Simulation summary

Task: estimate the HSE06 + spin-orbit coupling result for a GaAs₁₋ₓSbₓ (x = 0.8125)/GaP₁₋ₓSbₓ (x = 0.4375) heterostructure on a (110) In₀.₉₃₇₅Ga₀.₀₆₂₅P substrate.
Answer: conduction band lineup (GaP₀.₅₆₂₅Sb₀.₄₃₇₅ measured from GaAs₀.₁₈₇₅Sb₀.₈₁₂₅) -0.0976 eV, valence band lineup (GaAs₀.₁₈₇₅Sb₀.₈₁₂₅ measured from GaP₀.₅₆₂₅Sb₀.₄₃₇₅) 0.476 eV, calculated E_g(GaAs₀.₁₈₇₅Sb₀.₈₁₂₅) 0.575 eV and calculated E_g(GaP₀.₅₆₂₅Sb₀.₄₃₇₅) 0.954 eV

Q: What does a dielectric-dependent hybrid + spin-orbit coupling give for a KNbO₃/AgTaO₃ heterostructure on a (001) AgTaO₃ substrate (remark: this method failed a lab check: barrier for electrons)?
A: The conduction band lineup (AgTaO₃ measured from KNbO₃) is 0.858 eV.

Task: estimate the a dielectric-dependent hybrid + spin-orbit coupling result for a β-Al₀.₇₅In₀.₅Ga₀.₇₅O₃/β-Ga₂O₃ heterostructure on a (010) β-Ga₂O₃ substrate.
Answer: conduction band lineup (β-Ga₂O₃ measured from β-Al₀.₇₅In₀.₅Ga₀.₇₅O₃) 0.027 eV, calculated E_g(β-Al₀.₇₅In₀.₅Ga₀.₇₅O₃) 4.960 eV and calculated E_g(β-Ga₂O₃) 5.041 eV

Q: What does HSE06 + spin-orbit coupling give for an InₓGa₁₋ₓAs (x = 0.6875)/In₀.₂₅Al₀.₇₅As₀.₆₂₅Sb₀.₃₇₅ heterostructure on a (001) InP substrate?
A: The conduction band lineup (In₀.₂₅Al₀.₇₅As₀.₆₂₅Sb₀.₃₇₅ measured from In₀.₆₈₇₅Ga₀.₃₁₂₅As) is 1.08 eV, the valence band lineup (In₀.₆₈₇₅Ga₀.₃₁₂₅As measured from In₀.₂₅Al₀.₇₅As₀.₆₂₅Sb₀.₃₇₅) is -0.0585 eV, the calculated E_g(In₀.₆₈₇₅Ga₀.₃₁₂₅As) is 0.477 eV and the calculated E_g(In₀.₂₅Al₀.₇₅As₀.₆₂₅Sb₀.₃₇₅) is 1.50 eV.

Q: What does HSE06 + spin-orbit coupling give for In0.625Al0.375P/In0.6875Ga0.3125P on In0.6875Ga0.3125P(001)?
A: The conduction band lineup (In₀.₆₈₇₅Ga₀.₃₁₂₅P measured from In₀.₆₂₅Al₀.₃₇₅P) is -0.405 eV, the valence band lineup (In₀.₆₂₅Al₀.₃₇₅P measured from In₀.₆₈₇₅Ga₀.₃₁₂₅P) is -0.175 eV, the calculated E_g(In₀.₆₂₅Al₀.₃₇₅P) is 2.213 eV and the calculated E_g(In₀.₆₈₇₅Ga₀.₃₁₂₅P) is 1.632 eV.

Q: What does HSE06 + spin-orbit coupling give for an InAs₁₋ₓSbₓ (x = 0.8125)/InSb heterostructure on a (001) InAs₀.₁₈₇₅Sb₀.₈₁₂₅ substrate (remark: a layer has next to no gap)?
A: The conduction band lineup (InSb measured from InAs₀.₁₈₇₅Sb₀.₈₁₂₅) is 0.237 eV, the valence band lineup (InAs₀.₁₈₇₅Sb₀.₈₁₂₅ measured from InSb) is -0.119 eV, the calculated E_g(InAs₀.₁₈₇₅Sb₀.₈₁₂₅) is -0.016 eV and the calculated E_g(InSb) is 0.102 eV.

Task: estimate the a dielectric-dependent hybrid + spin-orbit coupling result for SrTiO3/BaTiO3 on NdScO3(001) (remark: this method failed a lab check: barrier for electrons).
Answer: conduction band lineup (BaTiO₃ measured from SrTiO₃) -0.179 eV

Q: What does HSE06 + spin-orbit coupling give for a MgS/ZnSe heterostructure on a (110) GaAs substrate?
A: The conduction band lineup (ZnSe measured from MgS) is -0.597 eV, the valence band lineup (MgS measured from ZnSe) is -1.617 eV, the calculated E_g(MgS) is 4.532 eV and the calculated E_g(ZnSe) is 2.318 eV.

Task: estimate the HSE06 + spin-orbit coupling result for an In₀.₆₂₅Al₀.₂₅Ga₀.₁₂₅As₀.₄₃₇₅Sb₀.₅₆₂₅/InAs₁₋ₓSbₓ (x = 0.125) heterostructure on a (001) In₀.₈₇₅Al₀.₁₂₅As substrate.
Answer: conduction band lineup (InAs₀.₈₇₅Sb₀.₁₂₅ measured from In₀.₆₂₅Al₀.₂₅Ga₀.₁₂₅As₀.₄₃₇₅Sb₀.₅₆₂₅) -0.630 eV, valence band lineup (In₀.₆₂₅Al₀.₂₅Ga₀.₁₂₅As₀.₄₃₇₅Sb₀.₅₆₂₅ measured from InAs₀.₈₇₅Sb₀.₁₂₅) 0.196 eV, calculated E_g(In₀.₆₂₅Al₀.₂₅Ga₀.₁₂₅As₀.₄₃₇₅Sb₀.₅₆₂₅) 0.572 eV and calculated E_g(InAs₀.₈₇₅Sb₀.₁₂₅) 0.138 eV

Task: estimate the a dielectric-dependent hybrid + spin-orbit coupling result for an YScO₃/CaTiₓGe₁₋ₓO₃ (x = 0.75) heterostructure on a (001) SrTiO₃ substrate (remark: this method failed a lab check: barrier for electrons).
Answer: conduction band lineup (CaTi₀.₇₅Ge₀.₂₅O₃ measured from YScO₃) -2.873 eV

Task: estimate the HSE06 + spin-orbit coupling result for a MgSe₁₋ₓTeₓ (x = 0.625)/ZnTe heterostructure on a (001) ZnTe substrate.
Answer: conduction band lineup (ZnTe measured from MgSe₀.₃₇₅Te₀.₆₂₅) 0.028 eV, calculated E_g(MgSe₀.₃₇₅Te₀.₆₂₅) 2.728 eV and calculated E_g(ZnTe) 1.989 eV

Task: estimate the HSE06 + spin-orbit coupling result for an AlₓGa₁₋ₓN (x = 0.1875)/GaN heterostructure on a (0001) Al₀.₅Ga₀.₅N substrate.
Answer: conduction band lineup (GaN measured from Al₀.₁₈₇₅Ga₀.₈₁₂₅N) -0.205 eV, calculated E_g(Al₀.₁₈₇₅Ga₀.₈₁₂₅N) 3.65 eV and calculated E_g(GaN) 3.29 eV

Q: What does HSE06 + spin-orbit coupling give for an InₓAl₁₋ₓN (x = 0.3125)/GaN heterostructure on a (0001) GaN substrate?
A: The conduction band lineup (GaN measured from In₀.₃₁₂₅Al₀.₆₈₇₅N) is 0.211 eV and the calculated E_g(GaN) is 3.223 eV.

Task: estimate the HSE06 + spin-orbit coupling result for GaP0.5Sb0.5/AlP on GaAs(001).
Answer: conduction band lineup (AlP measured from GaP₀.₅Sb₀.₅) -0.688 eV, valence band lineup (GaP₀.₅Sb₀.₅ measured from AlP) 1.32 eV, calculated E_g(GaP₀.₅Sb₀.₅) 1.25 eV and calculated E_g(AlP) 1.89 eV

Task: estimate the HSE06 + spin-orbit coupling result for an InₓAl₁₋ₓN (x = 0.1875)/AlₓGa₁₋ₓN (x = 0.125) heterostructure on a (0001) GaN substrate.
Answer: conduction band lineup (Al₀.₁₂₅Ga₀.₈₇₅N measured from In₀.₁₈₇₅Al₀.₈₁₂₅N) -0.171 eV, calculated E_g(In₀.₁₈₇₅Al₀.₈₁₂₅N) 3.67 eV and calculated E_g(Al₀.₁₂₅Ga₀.₈₇₅N) 3.47 eV

Task: estimate the a dielectric-dependent hybrid + spin-orbit coupling result for KTaO3/KTa0.75Nb0.25O3 on SrTiO3(001) (remark: this method failed a lab check: barrier for electrons).
Answer: conduction band lineup (KTa₀.₇₅Nb₀.₂₅O₃ measured from KTaO₃) -0.247 eV

Task: estimate the HSE06 + spin-orbit coupling result for a Zn₀.₆₂₅Cd₀.₃₁₂₅Mg₀.₀₆₂₅S₀.₁₂₅Te₀.₈₇₅/CdSe heterostructure on a (001) GaSb substrate.
Answer: conduction band lineup (CdSe measured from Zn₀.₆₂₅Cd₀.₃₁₂₅Mg₀.₀₆₂₅S₀.₁₂₅Te₀.₈₇₅) -0.978 eV, valence band lineup (Zn₀.₆₂₅Cd₀.₃₁₂₅Mg₀.₀₆₂₅S₀.₁₂₅Te₀.₈₇₅ measured from CdSe) 0.699 eV, calculated E_g(Zn₀.₆₂₅Cd₀.₃₁₂₅Mg₀.₀₆₂₅S₀.₁₂₅Te₀.₈₇₅) 1.666 eV and calculated E_g(CdSe) 1.388 eV

Q: What does HSE06 + spin-orbit coupling give for AlAs0.75P0.1875Sb0.0625/Al0.5Ga0.5As0.6875P0.3125 on AlAs0.5625P0.4375(110)?
A: The conduction band lineup (Al₀.₅Ga₀.₅As₀.₆₈₇₅P₀.₃₁₂₅ measured from AlAs₀.₇₅P₀.₁₈₇₅Sb₀.₀₆₂₅) is 0.301 eV, the valence band lineup (AlAs₀.₇₅P₀.₁₈₇₅Sb₀.₀₆₂₅ measured from Al₀.₅Ga₀.₅As₀.₆₈₇₅P₀.₃₁₂₅) is -0.016 eV, the calculated E_g(AlAs₀.₇₅P₀.₁₈₇₅Sb₀.₀₆₂₅) is 1.673 eV and the calculated E_g(Al₀.₅Ga₀.₅As₀.₆₈₇₅P₀.₃₁₂₅) is 1.957 eV.

Task: estimate the HSE06 + spin-orbit coupling result for an AlAs/GaAs₁₋ₓPₓ (x = 0.0625) heterostructure on a (001) AlAs substrate.
Answer: conduction band lineup (GaAs₀.₉₃₇₅P₀.₀₆₂₅ measured from AlAs) -0.086 eV, valence band lineup (AlAs measured from GaAs₀.₉₃₇₅P₀.₀₆₂₅) -0.588 eV, calculated E_g(AlAs) 1.992 eV and calculated E_g(GaAs₀.₉₃₇₅P₀.₀₆₂₅) 1.318 eV